First-principles data

When Ba₃Al₂Si₃ (barium aluminum silicide) (Cmcm, orthorhombic) is calculated with r²SCAN, the plasma frequency is 1.41 eV, the rms Fermi velocity is 3.30 ×10⁵ m/s, the resistivity times mean free path is 85.7 ×10⁻¹⁶ Ω m², the lowest plasma frequency is 0.92 eV, the highest plasma frequency is 2.00 eV and the resistivity times mean free path along best axis is 44.6 ×10⁻¹⁶ Ω m².
We ran r²SCAN on V₂RuB₂ (vanadium ruthenium boride) (Cmmm, orthorhombic) and found that its plasma frequency is 5.10 eV, its rms Fermi velocity is 4.04 ×10⁵ m/s, its resistivity times mean free path is 8.21 ×10⁻¹⁶ Ω m², its lowest plasma frequency is 4.52 eV, its highest plasma frequency is 5.58 eV and its resistivity times mean free path along best axis is 6.77 ×10⁻¹⁶ Ω m².
We ran r²SCAN on Co3Sn2Se2 (R-3m) and found that its plasma frequency is 1.68 eV, its rms Fermi velocity is 2.42 ×10⁵ m/s, its resistivity times mean free path is 45.8 ×10⁻¹⁶ Ω m², its lowest plasma frequency is 1.55 eV, its highest plasma frequency is 1.91 eV and its resistivity times mean free path along best axis is 33.2 ×10⁻¹⁶ Ω m².
We ran r²SCAN on LaYMgIn (F-43m) and found that its plasma frequency is 2.55 eV, its rms Fermi velocity is 3.13 ×10⁵ m/s and its resistivity times mean free path is 25.4 ×10⁻¹⁶ Ω m².
We ran r²SCAN on intermetallic CaLaAgAl (F4̄3m, cubic) and found that its plasma frequency is 4.04 eV, its rms Fermi velocity is 4.80 ×10⁵ m/s and its resistivity times mean free path is 15.6 ×10⁻¹⁶ Ω m².
We ran r²SCAN on intermetallic Ag₄GaSn (Imma, orthorhombic) and found that its plasma frequency is 5.38 eV, its rms Fermi velocity is 8.34 ×10⁵ m/s, its resistivity times mean free path is 15.5 ×10⁻¹⁶ Ω m², its lowest plasma frequency is 4.46 eV, its highest plasma frequency is 6.62 eV and its resistivity times mean free path along best axis is 11.1 ×10⁻¹⁶ Ω m².
When intermetallic RhPt₂Al₃ (P4/mmm, tetragonal) is calculated with r²SCAN, the plasma frequency is 6.10 eV, the rms Fermi velocity is 7.90 ×10⁵ m/s, the resistivity times mean free path is 11.4 ×10⁻¹⁶ Ω m², the lowest plasma frequency is 5.72 eV, the highest plasma frequency is 6.80 eV and the resistivity times mean free path along best axis is 11.3 ×10⁻¹⁶ Ω m².
We ran r²SCAN on intermetallic CaSc₂Pt₂ (I4/mmm, tetragonal) and found that its plasma frequency is 3.42 eV, its rms Fermi velocity is 3.87 ×10⁵ m/s, its resistivity times mean free path is 18.1 ×10⁻¹⁶ Ω m², its lowest plasma frequency is 3.20 eV, its highest plasma frequency is 3.81 eV and its resistivity times mean free path along best axis is 15.6 ×10⁻¹⁶ Ω m².
We ran r²SCAN on GaRh₂O₆ (gallium rhodium oxide) (P4₂/mnm, tetragonal) and found that its plasma frequency is 0.78 eV, its rms Fermi velocity is 1.16 ×10⁵ m/s, its resistivity times mean free path is 98.7 ×10⁻¹⁶ Ω m², its lowest plasma frequency is 0.75 eV, its highest plasma frequency is 0.86 eV and its resistivity times mean free path along best axis is 80.7 ×10⁻¹⁶ Ω m².
When La4Rh3Cu (Pmm2) is calculated with r²SCAN, the plasma frequency is 3.84 eV, the rms Fermi velocity is 4.73 ×10⁵ m/s, the resistivity times mean free path is 16.5 ×10⁻¹⁶ Ω m², the lowest plasma frequency is 3.49 eV, the highest plasma frequency is 4.01 eV and the resistivity times mean free path along best axis is 15.0 ×10⁻¹⁶ Ω m².
When La2YCo2B2N3 (I4/mmm) is calculated with r²SCAN, the plasma frequency is 2.63 eV, the rms Fermi velocity is 3.83 ×10⁵ m/s, the resistivity times mean free path is 28.8 ×10⁻¹⁶ Ω m², the lowest plasma frequency is 2.09 eV, the highest plasma frequency is 2.86 eV and the resistivity times mean free path along best axis is 23.5 ×10⁻¹⁶ Ω m².
When Ba2MgAgAu (P4/nmm) is calculated with r²SCAN, the plasma frequency is 3.12 eV, the rms Fermi velocity is 4.31 ×10⁵ m/s, the resistivity times mean free path is 24.8 ×10⁻¹⁶ Ω m², the lowest plasma frequency is 1.48 eV, the highest plasma frequency is 3.67 eV and the resistivity times mean free path along best axis is 18.2 ×10⁻¹⁶ Ω m².
We ran r²SCAN on Nb₃NiB₇ (niobium nickel boride) (Cmcm, orthorhombic) and found that its plasma frequency is 3.81 eV, its rms Fermi velocity is 3.90 ×10⁵ m/s, its resistivity times mean free path is 13.8 ×10⁻¹⁶ Ω m², its lowest plasma frequency is 3.59 eV, its highest plasma frequency is 3.94 eV and its resistivity times mean free path along best axis is 13.1 ×10⁻¹⁶ Ω m².
When Hf₃NiGe₃ (hafnium nickel germanide) (C2/m, monoclinic) is calculated with r²SCAN, the plasma frequency is 2.40 eV, the rms Fermi velocity is 2.87 ×10⁵ m/s, the resistivity times mean free path is 27.9 ×10⁻¹⁶ Ω m², the lowest plasma frequency is 2.18 eV, the highest plasma frequency is 2.63 eV and the resistivity times mean free path along best axis is 25.9 ×10⁻¹⁶ Ω m².
We ran r²SCAN on CoNiCuSi (cobalt nickel copper silicide) (F4̄3m, cubic) and found that its plasma frequency is 5.03 eV, its rms Fermi velocity is 6.01 ×10⁵ m/s and its resistivity times mean free path is 11.9 ×10⁻¹⁶ Ω m².
We ran r²SCAN on Sr2Ni2In3 (C2/m) and found that its plasma frequency is 3.47 eV, its rms Fermi velocity is 4.79 ×10⁵ m/s, its resistivity times mean free path is 21.6 ×10⁻¹⁶ Ω m², its lowest plasma frequency is 2.77 eV, its highest plasma frequency is 4.06 eV and its resistivity times mean free path along best axis is 17.2 ×10⁻¹⁶ Ω m².
When CaAlSi (P63/mmc) is calculated with r²SCAN, the plasma frequency is 3.03 eV, the rms Fermi velocity is 4.69 ×10⁵ m/s, the resistivity times mean free path is 27.2 ×10⁻¹⁶ Ω m², the lowest plasma frequency is 2.37 eV, the highest plasma frequency is 3.31 eV and the resistivity times mean free path along best axis is 23.9 ×10⁻¹⁶ Ω m².
We ran r²SCAN on intermetallic MgIn₈Ga₆ (R3̄, rhombohedral) and found that its plasma frequency is 5.65 eV, its rms Fermi velocity is 8.58 ×10⁵ m/s, its resistivity times mean free path is 14.2 ×10⁻¹⁶ Ω m², its lowest plasma frequency is 5.64 eV, its highest plasma frequency is 5.68 eV and its resistivity times mean free path along best axis is 13.6 ×10⁻¹⁶ Ω m².
When intermetallic PtCu₅Al₆ (Immm, orthorhombic) is calculated with r²SCAN, the plasma frequency is 5.55 eV, the rms Fermi velocity is 8.67 ×10⁵ m/s, the resistivity times mean free path is 15.2 ×10⁻¹⁶ Ω m², the lowest plasma frequency is 5.01 eV, the highest plasma frequency is 6.05 eV and the resistivity times mean free path along best axis is 13.6 ×10⁻¹⁶ Ω m².
We ran r²SCAN on intermetallic Mg₆HgPb₂ (P6̄2m, hexagonal) and found that its plasma frequency is 4.56 eV, its rms Fermi velocity is 9.67 ×10⁵ m/s, its resistivity times mean free path is 25.2 ×10⁻¹⁶ Ω m², its lowest plasma frequency is 2.39 eV, its highest plasma frequency is 7.14 eV and its resistivity times mean free path along best axis is 11.4 ×10⁻¹⁶ Ω m².
We ran r²SCAN on kappa-Hf₉Mo₄B and found that its plasma frequency is 1.93 eV, its rms Fermi velocity is 2.29 ×10⁵ m/s, its resistivity times mean free path is 31.8 ×10⁻¹⁶ Ω m², its lowest plasma frequency is 1.72 eV, its highest plasma frequency is 2.30 eV and its resistivity times mean free path along best axis is 21.7 ×10⁻¹⁶ Ω m².
When Ce₂ZrTiN₅ (cerium zirconium titanium nitride) (Cmc2₁, orthorhombic) is calculated with r²SCAN, the plasma frequency is 0.81 eV, the rms Fermi velocity is 0.84 ×10⁵ m/s, the resistivity times mean free path is 66.4 ×10⁻¹⁶ Ω m², the lowest plasma frequency is 0.10 eV, the highest plasma frequency is 1.38 eV and the resistivity times mean free path along best axis is 23.0 ×10⁻¹⁶ Ω m².
When SmRuGe (samarium ruthenium germanide) (P4/nmm, tetragonal) is calculated with r²SCAN, the plasma frequency is 3.17 eV, the rms Fermi velocity is 3.37 ×10⁵ m/s, the resistivity times mean free path is 16.9 ×10⁻¹⁶ Ω m², the lowest plasma frequency is 3.16 eV, the highest plasma frequency is 3.20 eV and the resistivity times mean free path along best axis is 16.6 ×10⁻¹⁶ Ω m².
We ran r²SCAN+rVV10 on AgSn₄Se₅ (silver tin selenide) (I4/m, tetragonal) and found that its plasma frequency is 3.29 eV, its rms Fermi velocity is 6.16 ×10⁵ m/s, its resistivity times mean free path is 29.3 ×10⁻¹⁶ Ω m², its lowest plasma frequency is 2.74 eV, its highest plasma frequency is 4.17 eV and its resistivity times mean free path along best axis is 18.2 ×10⁻¹⁶ Ω m².